## matlockite-type PbFBr
r²SCAN results
remark: doubtful
volume of the unit cell: 134.7 Å³
number of atoms in the cell: 6
volume per atom: 22.45 Å³

## W2SO9 (Cmmm)
SevenNet-0 (machine-learned potential) results
volume of the unit cell: 327.7 Å³
number of atoms in the cell: 24
volume per atom: 13.66 Å³

## Ni2In3 (P-3m1)
HSE06 results
volume of the unit cell (5 atoms): 87.99 Å³

## HAsSe3 (R-3, #148)
PBE+D3 results
volume of the unit cell (hexagonal axes): 549.2 Å³
number of atoms in the cell: 30

## Al7P2As3N2 (R3m, #160)
r²SCAN results
volume of the unit cell (hexagonal axes, 42 atoms): 771.0 Å³

## Co4WTa (P-3m1, #164)
PET-OMat-S (machine-learned potential) results
volume of the unit cell: 148.3 Å³
number of atoms in the cell: 12

## cubic aluminum arsenide
PBE results
volume of the unit cell (Z = 4): 188.8 Å³

## TiZrSr2O6 (P4/mcc, #124)
PBE results
volume of the unit cell: 267.3 Å³
number of formula units Z: 2

## Al2Cu2Se3Te (C2, #5)
OFR2 results
volume of the unit cell: 361.3 Å³
number of formula units Z: 2

## AgSr2LiO4 (P4/mmm, #123)
LDA results
volume of the unit cell: 105.3 Å³
number of atoms in the cell: 8

## Nd5Se7 (C2/m, #12)
r²SCAN results
volume of the unit cell: 688.8 Å³
number of formula units Z: 2

## Nb2Zr2Ge3 (C2/m, #12)
r²SCAN results
volume of the unit cell (14 atoms): 258.7 Å³
volume per atom: 18.48 Å³

## MoTa7 (I4/mmm, #139)
PET-OMat-S (machine-learned potential) results
volume of the unit cell: 286.6 Å³
number of formula units Z: 2

## GeS2 (P42/mnm)
BEEF-vdW results
volume of the unit cell: 129.6 Å³
number of atoms in the cell: 6

## Ga2IrNi3Gd3 (C2/m, #12)
r²SCAN results
volume of the unit cell: 612.0 Å³
number of formula units Z: 4

## AlFeCuO4 (P21, #4)
r²SCAN+U results
volume of the unit cell: 278.3 Å³
number of formula units Z: 4

## Y2SiGe (Amm2, #38)
PBEsol results
volume of the unit cell: 172.2 Å³
number of atoms in the cell: 8
volume per atom: 21.53 Å³

## Ag3Bi3ZrS8 (R-3m)
r²SCAN results
volume of the unit cell (hexagonal axes, Z = 3): 1046 Å³

## In3Sc3YN7 (R3m, #160)
PBEsol results
volume of the unit cell (hexagonal axes): 513.1 Å³
number of atoms in the cell: 42
volume per atom: 12.22 Å³

## Cd4MgS3Se2 (R3m, #160)
PBEsol results
volume of the unit cell (hexagonal axes): 767.6 Å³
number of atoms in the cell: 30
volume per atom: 25.59 Å³

## PtVTi2 (Ama2, #40)
PBEsol results
volume of the unit cell (16 atoms): 235.5 Å³
volume per atom: 14.72 Å³

## MnSrCs2I4Br2 (I4/mmm, #139)
r²SCAN+rVV10 results
volume of the unit cell (Z = 2): 826.2 Å³

## LiNaSi2 (Imm2, #44)
PBE results
volume of the unit cell: 212.2 Å³
number of atoms in the cell: 8

## CdLaLiAs2 (P-3m1, #164)
r²SCAN results
volume of the unit cell: 241.1 Å³
number of atoms in the cell: 10